Computed values

Compound, Space group, System, Method, Result
NbC, No. 187, -, PBE, "resistivity times mean free path, ρλ (in the basal plane) 6.618 10⁻¹⁶ Ω m²; resistivity times mean free path, ρλ (along c) 8.437 10⁻¹⁶ Ω m²"
hcp Sc, P63/mmc, at 1.5 GPa, PBE, "resistivity times mean free path, ρλ (in the basal plane) 13.80 10⁻¹⁶ Ω m²; resistivity times mean free path, ρλ (along c) 5.133 10⁻¹⁶ Ω m²"
bcc Li, -, -0.8% (001) biaxial strain, WC, "resistivity times mean free path, ρλ (in the basal plane) 9.427 10⁻¹⁶ Ω m²; resistivity times mean free path, ρλ (along c) 9.445 10⁻¹⁶ Ω m²"
AuAg2In, P3m1, -, r²SCAN, "resistivity times mean free path, ρλ (in the basal plane) 13.11 10⁻¹⁶ Ω m²; resistivity times mean free path, ρλ (along c) 12.79 10⁻¹⁶ Ω m²"
alpha-Zr, -, "+2% equibiaxial strain in (0001), other strain components zero", PBEsol, "resistivity times mean free path, ρλ (in the basal plane) 15.89 10⁻¹⁶ Ω m²; resistivity times mean free path, ρλ (along c) 10.94 10⁻¹⁶ Ω m²; energy relative to the unstrained cell 12.10 meV/atom; mean in-plane stress, positive in tension 4.068 GPa"
TiAl, No. 187, superlattice with 1/1 periodicity, PBEsol, "resistivity times mean free path, ρλ (in the basal plane) 6.692 10⁻¹⁶ Ω m²; resistivity times mean free path, ρλ (along c) 12.04 10⁻¹⁶ Ω m²; spin polarisation near the Fermi level -2.71 %"
bct In, -, -, WC, "resistivity times mean free path, ρλ (in the basal plane) 6.712 10⁻¹⁶ Ω m²; resistivity times mean free path, ρλ (along c) 7.243 10⁻¹⁶ Ω m²"
delta′-NbN, -, +2.4% (0001) biaxial strain, AM05, "resistivity times mean free path, ρλ (in the basal plane) 19.91 10⁻¹⁶ Ω m²; resistivity times mean free path, ρλ (along c) 13.61 10⁻¹⁶ Ω m²; energy relative to the unstrained cell 26.27 meV/atom; mean in-plane stress, positive in tension 16.29 GPa"
body-centered cubic Rb, -, +1.6% (001) biaxial strain, r²SCAN, "resistivity times mean free path, ρλ (in the basal plane) 26.47 10⁻¹⁶ Ω m²; resistivity times mean free path, ρλ (along c) 26.53 10⁻¹⁶ Ω m²"
TiCd, P4/nmm, +3% biaxial strain in the (001) plane, r²SCAN, "resistivity times mean free path, ρλ (in the basal plane) 15.30 10⁻¹⁶ Ω m²; resistivity times mean free path, ρλ (along c) 15.04 10⁻¹⁶ Ω m²; mean in-plane stress, positive in tension 3.709 GPa"
TiMoC, P3m1, -, PBEsol, "resistivity times mean free path, ρλ (in the basal plane) 18.94 10⁻¹⁶ Ω m²; resistivity times mean free path, ρλ (along c) 17.63 10⁻¹⁶ Ω m²"
alpha-Ti, -, +0.8% (0001) biaxial strain, r²SCAN, "resistivity times mean free path, ρλ (in the basal plane) 12.79 10⁻¹⁶ Ω m²; resistivity times mean free path, ρλ (along c) 10.74 10⁻¹⁶ Ω m²; energy relative to the unstrained cell 1.503 meV/atom; mean in-plane stress, positive in tension 1.724 GPa"
WIr2Cu, No. 123, lattice parameters set to WIr2Al values, r²SCAN, "resistivity times mean free path, ρλ (in the basal plane) 5.650 10⁻¹⁶ Ω m²; resistivity times mean free path, ρλ (along c) 8.490 10⁻¹⁶ Ω m²"